DFT results

Al4P3As in R-3m
functional: r2SCAN+rVV10
conventional cell volume (hexagonal axes, 24 atoms): 396.5 Å³
volume per atom: 16.52 Å³

bromargyrite (silver bromide)
functional: DFT-PBE
volume of the unit cell: 199.6 Å³
number of formula units Z: 4

ScInBiO2 in I4mm
functional: OFR2
unit cell volume: 179.5 Å³
number of atoms in the cell: 10

Hf<sub>4</sub>CuSi<sub>4</sub> in C2/m
functional: r2SCAN+rVV10
unit-cell volume (18 atoms): 291.4 Å³

V2MoCo9 in P-3m1
functional: DFT (r2SCAN)
unit cell volume (Z = 1): 129.0 Å³

Cs2RbGaF6 in R-3
functional: vdW-DF
unit cell volume (hexagonal axes, Z = 3): 612.3 Å³

Cd<sub>3</sub>Mg<sub>4</sub>O<sub>7</sub> in Imm2
functional: DFT (r2SCAN)
volume of the unit cell (Z = 2): 380.7 Å³

Mg2HgZnS4 in P3m1
functional: WC
unit cell volume: 179.5 Å³
number of formula units Z: 1

Ag<sub>3</sub>Cd<sub>2</sub>AsO<sub>6</sub> in C2/m
functional: MACE-MPA-0 (machine-learned potential)
conventional cell volume: 357.6 Å³
number of atoms in the cell: 24

LaPtPdIn in R3m
functional: DFT-PBEsol
unit cell volume (hexagonal axes): 259.1 Å³
number of formula units Z: 3

Rh (rhodium)
functional: r2SCAN+rVV10
unit cell volume (4 atoms): 54.65 Å³

Ga<sub>2</sub>SnBi<sub>2</sub> in I4/mmm
functional: DFT (r2SCAN)
volume of the conventional unit cell: 262.3 Å³
number of formula units Z: 2
volume per atom: 26.23 Å³

Y<sub>2</sub>Pt<sub>5</sub>P<sub>2</sub> in P4/mmm
functional: DFT-PBEsol
unit cell volume: 149.2 Å³
number of atoms in the cell: 9
volume per atom: 16.58 Å³

Cd4GeSe6 in Cc
functional: r2SCAN+rVV10
unit cell volume (Z = 4): 1162 Å³

TaNbFe<sub>4</sub>In<sub>2</sub> in R-3m
functional: PET-OMAD-S (machine-learned potential)
cell volume (hexagonal axes): 332.4 Å³
number of formula units Z: 3

Cs3NiO2 in Pnnm
functional: r2SCAN+rVV10
unit cell volume (12 atoms): 326.9 Å³
volume per atom: 27.24 Å³

Rh3As2 in P-3m1
functional: SevenNet-0 (machine-learned potential)
volume of the conventional unit cell (Z = 1): 79.90 Å³

BaAl2O4 in C2
functional: DFT (LDA)
unit cell volume: 401.4 Å³
number of atoms in the cell: 28

KLuMgS3 in Cmcm
functional: HSE06+D3
volume of the conventional unit cell: 564.0 Å³
number of atoms in the cell: 24

SrMn(PO<sub>4</sub>)<sub>2</sub> in P-3
functional: r2SCAN+U
unit cell volume: 141.6 Å³
number of atoms in the cell: 12

Pb2HfTiO6 in Imm2
functional: hybrid DFT (HSE06)
unit cell volume: 282.6 Å³
number of atoms in the cell: 20

C11H12ClNO3 in P-1
functional: r2SCAN+rVV10
unit cell volume: 528.6 Å³
number of formula units Z: 2

Er<sub>4</sub>Co<sub>2</sub>NiSi<sub>3</sub>I in P-6m2
functional: DFT (r2SCAN)
unit cell volume: 218.7 Å³
number of atoms in the cell: 11
volume per atom: 19.88 Å³

YHfNbAl in Pmm2
functional: PET-OMat-S (machine-learned potential)
cell volume V (4 atoms): 86.77 Å³